DFT results

ordered Cd0.5Zn0.5S0.5Se0.5 (R3m); optB88-vdW; unit cell volume (hexagonal axes) 298.7 Å³; number of atoms in the cell 12; volume per atom 24.89 Å³
selenium (C2); LDA; unit cell volume 138.4 Å³; number of atoms in the cell 6; volume per atom 23.06 Å³
wurtzite MgTe (P63mc); PBE; volume of the conventional unit cell (4 atoms) 137.7 Å³
Li3TaO4 (C2/m); r2SCAN; unit cell volume 149.0 Å³; number of atoms in the cell 16